Within r²SCAN+D4, B1 Ga1 P2 (space group #160) is found to have an enthalpy of formation of -0.24 eV atom⁻¹.

Within r2SCAN, Cr6CN (space group P-1) is found to have a mean Bader basin volume V_Bader of Cr of 11.7 Å^3, a mean Bader basin volume V_Bader of C of 10.3 Å^3 and a mean Bader basin volume V_Bader of N of 9.4 Å^3.

Ga4TeSe5 (space group P1) was studied in PET-OMat-S (machine-learned potential), where its V/N equals 27.2 Å3/atom.

Within r2SCAN, NiRh2Zn3 (space group P-3m1) is found to have an electronic density of states at the Fermi level N(E_F) of 0.40 per eV per atom.

As4 I1 K1 O6 (space group #191) (at 300 kelvin) was studied in r²SCAN+rVV10, where its frequency at 50% cumulative lattice thermal conductivity for 100 nm grains equals 124 1/cm and its frequency at 90% cumulative lattice thermal conductivity for 100 nm grains equals 229 1/cm.

Within r²SCAN+U, K1 O8 P2 W1 (space group #14) is found to have a ΔE_hull of 0.0 meV per atom and a mass per unit volume of 3.95 g/cm^3.

Within HSE06, silicon incorporated on the arsenic sublattice (site 2 of 2) in As3 In4 Sb1 (space group #121) (1 in every 12 substituted) (remark: doubtful: it includes the strain energy of another functional's geometry) is found to have a substitutional energy of 1.90 eV.

Within HSE06, germanium incorporated on the arsenic sublattice in monoclinic As2Se3 (Wyck. 4e, frac. coords [0.37, 0.2, 0.76]) (remark: further charges may be stable) is found to have a (+/−) CTL above the VBM of 0.84 eV and a (+/−) CTL below the CBM of 1.23 eV.

Within HSE06, a (100)-oriented surface of Mg1 Se3 Y2 (space group #139) (7.9 Å thick layer) (remark: doubtful: it includes the strain energy of another functional's geometry) is found to have a γ_surf of 0.90 J/m^2.

Al2 In1 Pd5 (space group #139) was studied in r2SCAN, where its mass per unit volume equals 9.58 g/cm^3, its decomposition energy (negative if stable) equals 1 meV per atom and its density of states at the Fermi level equals 0.37 per eV per atom.

Within an estimate of the branch point (r²SCAN+rVV10), orthorhombic BaGe2 is found to have a charge neutrality level above the VBM of 0.15 eV.

Cs2 I5 Pa1 S1 (space group #107) was studied in r²SCAN shifted to the HSE06 gap with spin–orbit coupling, where its refractive index extrapolated to infinite wavelength equals 2.01, its high-frequency dielectric constant equals 4.04, its index of refraction n for 589 nm light equals 2.12, its birefringence in the long-wavelength limit equals 0.030, its birefringence at 589 nm equals 0.028 and its E_onset (direct absorption, α = 1/μm) equals 2.73 eV.